Computed values

Sc<sub>4</sub>GeSiN in Cmcm; DFT (r2SCAN); ħω_p: 2.16 eV; √⟨v_F²⟩: 2.14 ×10⁵ m/s; product of electrical resistivity ρ and carrier mean free path λ: 25.5 ×10⁻¹⁶ Ω m²; smallest principal plasma frequency: 1.96 eV; ω<sub>p</sub>,max: 2.26 eV; figure of merit ρλ along the optimal transport axis: 23.1 ×10⁻¹⁶ Ω m²
Zr<sub>5</sub>TlB<sub>8</sub>Bi in P-6m2; r²SCAN+rVV10; volume: 13.4 Å^3/atom
monoclinic Cu2CdGeSeS3 in #8, F_S defect, site 2a at 0.89 0 0.75; hybrid DFT (HSE06); (+1/-1) thermodynamic transition level above the valence band edge: 1.00 eV; (+1/-1) thermodynamic transition level below the conduction band edge: 0.41 eV
ZnV<sub>3</sub>O(PO<sub>4</sub>)<sub>3</sub> in P2<sub>1</sub>; r²SCAN+U shifted to the HSE06 gap; n<sub>∞</sub>: 1.83; ε<sub>∞</sub>: 3.34; index of refraction n for 589 nm light: 1.94; long-wavelength birefringence: 0.094; birefringence at 589 nm: 0.214; photon energy at which the direct absorption coefficient reaches 1 μm⁻¹: 2.32 eV
Ca8Mg2Ni in C2/m; DFT (r2SCAN); elastic stiffness constant C<sub>46</sub>: 3.5 GPa
Pt<sub>3</sub>PdS<sub>8</sub> (platinum palladium sulfide) in R-3m, freestanding sheet, 2 layers; r²SCAN+D3(BJ); cleavage energy: 0.40 J/m2
HgZn2Se3 in Cc, neutral Hg vacancy, Hg-rich; r²SCAN+rVV10; unrelaxed E<sub>form</sub>: 2.83 eV; change in net magnetisation: 0.0 Bohr magnetons
C4H6Cl2CuN2O2 in Pc; r²SCAN+rVV10; electron effective mass m<sub>n</sub>* (density of states): 12 m_0; effective DOS N<sub>c</sub> (T = 300 K): 1e+21 cm^-3; separation between the lowest conduction band and the next one of the same spin: 0.00 eV; absolute energy difference between the majority- and minority-spin conduction band edges: 1.09 eV; hole eff. mass: 18 m_0; m<sub>h</sub>* (DOS): 9.3 m_0